DFT results

formula, space group, theory, result
CoSc(BO3)2, "R-3, No. 148", HSE06 hybrid DFT, computed smallest valence-to-conduction band separation at the same k-point 4.30 eV
LiMoO3, "R3c, No. 161", r2SCAN meta-GGA, median-to-maximum ratio of the plasma frequencies along the three principal axes 0.88; color coordinate difference a* − b* 34